Simulation summary

| Crystal | Space group | System | Functional | Remark | Result |
|---|---|---|---|---|---|
| InGaZnO4 | P2/m | Sn–F complex (SnIn–FO), ordered alloy | HSE | - | total magnetic moment in charge state +2 0 μB |
| h-BN | P63/mmc | B on N's site next to Mg on B's site | HSE | B_N–Mg_B(+3) may not be converged | total magnetic moment in charge state +3 0 μB |
| bixbyite In2O3 | Ia-3 | Si–Hf complex (SiIn–HfIn) | HSE | - | total magnetic moment in charge state +2 0 μB |
| zinc-blende SiGe | F-43m | F at an interstitial site (F_i), ordered alloy | HSE | F_i(+1) can rearrange into a lower defect; F_i can rearrange into a lower defect | total magnetic moment in charge state +1 0 μB |
| C | Fd-3m | N–N complex (NC–NC) | HSE | - | total magnetic moment in charge state +1 1 μB; total magnetic moment in charge state 0 0 μB |
| rutile SnO2 | P4_2/mnm | vacancy–In complex (VO–InSn) | HSE | - | total magnetic moment in charge state +1 0 μB |
| monoclinic Ga2O3 | - | Fe–C complex (FeGa–CO) | HSE | the host may rearrange around C_O–Fe_Ga(+5); C_O–Fe_Ga(+5) may not be converged | total magnetic moment in charge state +5 4 μB |
| 4H-SiC | - | Cl dopant on a C site (ClC) | HSE | - | total magnetic moment in charge state +3 0 μB; total magnetic moment in charge state +2 1 μB; total magnetic moment in charge state 0 1 μB; total magnetic moment in charge state -1 0 μB |
| HfSiO4 | I4_1/amd | vacancy on the Si sublattice (VSi) | HSE | v_Si(+2) can rearrange into a lower defect; the host may rearrange around v_Si(+2); v_Si can rearrange into a lower defect | total magnetic moment in charge state +2 4 μB |
| α-quartz SiO2 | P3_221 | Li–C complex (Li_i–C_O) | HSE | the host may rearrange around C_O–Li_i(+3); C_O–Li_i(+3) may not be converged | total magnetic moment in charge state +3 0 μB |
| molybdenite (MoS2) | P6_3/mmc | vacancy–W complex (VMo–WMo) | HSE | W_Mo–v_Mo(-3) may not be converged | total magnetic moment in charge state -3 1 μB |
| HfZrO4 | Pc | Ga dopant on a Hf site (GaHf), ordered alloy | HSE | the host may rearrange around Ga_Hf(+1) | total magnetic moment in charge state +1 2 μB |